First-principles data

Q: What does r2SCAN+rVV10 give for ReTeSCl4 in I-4?
A: The V_zz(Re) is -6.51 ×10²¹ V/m², the η_Q(Re) is 0.51, the magnitude of the Re quadrupole coupling constant is 305 MHz, the frequency of the uppermost Re NQR line is 87.5 MHz, the V_zz(Te) is -93.4 ×10²¹ V/m² and the η_Q(Te) is 0.15.

Q: What does r2SCAN+U give for the cesium chromium fluoride Cs3CrF7 in Pbam, #55?
A: The V_zz(Cr) is 11.0 ×10²¹ V/m², the η_Q(Cr) is 0.10, the magnitude of the Cr quadrupole coupling constant is 40.1 MHz and the frequency of the uppermost Cr NQR line is 20.1 MHz.

Q: What does r2SCAN give for the yttrium magnesium rhodium silicide YMgRh2Si2 in P-3m1, #164?
A: The V_zz(Y) is -0.56 ×10²¹ V/m², the η_Q(Y) is 0.00, the V_zz(Mg) is 2.33 ×10²¹ V/m², the η_Q(Mg) is 0.00, the magnitude of the Mg quadrupole coupling constant is 11.2 MHz and the frequency of the uppermost Mg NQR line is 3.36 MHz.

Task: estimate the r2SCAN result for Sc2Zr in C2/c.
Answer: V_zz(Sc) 2.04 ×10²¹ V/m², η_Q(Sc) 0.14, magnitude of the Sc quadrupole coupling constant 10.9 MHz, frequency of the uppermost Sc NQR line 2.32 MHz, V_zz(Zr) 3.86 ×10²¹ V/m² and η_Q(Zr) 0.52

Q: What does r2SCAN give for the Y-Rh-Ga compound Y4RhGa3 in Pmm2, #25?
A: The V_zz(Rh) is -4.21 ×10²¹ V/m² and the η_Q(Rh) is 0.53.

Q: What does r2SCAN give for Ni2AsTe in P-6m2?
A: The V_zz(Ni) is -1.69 ×10²¹ V/m², the η_Q(Ni) is 0.00, the magnitude of the Ni quadrupole coupling constant is 6.64 MHz, the frequency of the uppermost Ni NQR line is 3.32 MHz, the V_zz(As) is 6.99 ×10²¹ V/m² and the η_Q(As) is 0.00.

Task: estimate the r2SCAN+rVV10 result for C14H18N4O2S2Si in C2.
Answer: V_zz(S) 19.5 ×10²¹ V/m², η_Q(S) 0.02, magnitude of the S quadrupole coupling constant 32.7 MHz and frequency of the uppermost S NQR line 16.4 MHz

Q: What does r2SCAN give for the Mg-In-Sn compound MgIn15Sn4 in P4/mmm, #123?
A: The V_zz(Mg) is 0.19 ×10²¹ V/m², the η_Q(Mg) is 0.00, the magnitude of the Mg quadrupole coupling constant is 0.898 MHz and the frequency of the uppermost Mg NQR line is 0.269 MHz.

Q: What does r2SCAN+rVV10 give for HgCu2SiTe2Se2 in C2, #5?
A: The V_zz(Cu) is -1.21 ×10²¹ V/m², the η_Q(Cu) is 0.31, the magnitude of the Cu quadrupole coupling constant is 6.44 MHz, the frequency of the uppermost Cu NQR line is 3.27 MHz, the V_zz(Si) is -0.36 ×10²¹ V/m² and the η_Q(Si) is 0.21.

Task: estimate the r2SCAN result for the Hf-Rh-Cu-Zn compound HfRhCuZn in I-4m2, #119.
Answer: V_zz(Hf) 1.38 ×10²¹ V/m², η_Q(Hf) 0.00, magnitude of the Hf quadrupole coupling constant 113 MHz, frequency of the uppermost Hf NQR line 24.2 MHz, V_zz(Rh) -7.32 ×10²¹ V/m² and η_Q(Rh) 0.00

Task: estimate the r2SCAN+U result for SrCo3C4O12 in R3, #146.
Answer: V_zz(Sr) -5.05 ×10²¹ V/m², η_Q(Sr) 0.00, magnitude of the Sr quadrupole coupling constant 37.2 MHz, frequency of the uppermost Sr NQR line 6.21 MHz, V_zz(Co) 9.52 ×10²¹ V/m² and η_Q(Co) 0.34

Q: What does r2SCAN+rVV10 give for K6BrCl5 in C2/m, #12?
A: The V_zz(Br) is -0.156 ×10²¹ V/m², the η_Q(Br) is 0.21, the magnitude of the Br quadrupole coupling constant is 1.16 MHz and the frequency of the uppermost Br NQR line is 0.585 MHz.

Q: What does r2SCAN give for the Cr-Rh compound CrRh in Cmmm, #65?
A: The V_zz(Cr) is 0.52 ×10²¹ V/m², the η_Q(Cr) is 0.77, the magnitude of the Cr quadrupole coupling constant is 1.88 MHz, the frequency of the uppermost Cr NQR line is 1.03 MHz, the V_zz(Rh) is -1.78 ×10²¹ V/m² and the η_Q(Rh) is 0.35.

Task: estimate the r2SCAN result for the ytterbium scandium tantalum oxide Yb2ScTaO6 in P21/c, #14.
Answer: V_zz(Sc) -0.91 ×10²¹ V/m², η_Q(Sc) 0.54, magnitude of the Sc quadrupole coupling constant 4.83 MHz, frequency of the uppermost Sc NQR line 1.00 MHz, V_zz(Ta) -7.42 ×10²¹ V/m² and η_Q(Ta) 0.38

Q: What does r2SCAN give for the Rh-Pd-Sn compound RhPdSn2 in Pmc21, #26?
A: The V_zz(Rh) is 2.95 ×10²¹ V/m², the η_Q(Rh) is 0.38, the V_zz(Pd) is 3.73 ×10²¹ V/m², the η_Q(Pd) is 0.84, the magnitude of the Pd quadrupole coupling constant is 59.5 MHz and the frequency of the uppermost Pd NQR line is 16.1 MHz.

Task: estimate the r2SCAN+rVV10 result for GaAg2TeSe4 in P1, #1.
Answer: V_zz(Ga) 1.71 ×10²¹ V/m², η_Q(Ga) 0.42, magnitude of the Ga quadrupole coupling constant 7.06 MHz, frequency of the uppermost Ga NQR line 3.63 MHz, V_zz(Te) -68.1 ×10²¹ V/m² and η_Q(Te) 0.19